Calculated properties

At the HSE06 level, the In_{Ga}–V_{Ga} complex in AsGa (remark: In_Ga–v_Ga can rearrange into a lower defect; v_Ga can rearrange into a lower defect) shows a binding energy (positive if they attract) (In_Ga(0) + v_Ga(0) → In_Ga–v_Ga(0)) of 0.07 eV, a binding energy (positive if they attract) (In_Ga(0) + v_Ga(-1) → In_Ga–v_Ga(-1)) of 0.11 eV, a binding energy (positive if they attract) (In_Ga(0) + v_Ga(-2) → In_Ga–v_Ga(-2)) of 0.13 eV and a binding energy (positive if they attract) (In_Ga(0) + v_Ga(-3) → In_Ga–v_Ga(-3)) of 0.08 eV.
At the r2SCAN+rVV10 level, C₂₄H₃₂CuN₈O₄S₂ in P1̄ shows a shear modulus of 8.3 GPa, a Young's modulus of 21.3 GPa, a Poisson ratio of 0.28, a density of 1.57 g/cm³, a hydrostatic bulk modulus of 15.6 GPa and a universal anisotropy index of 1.3.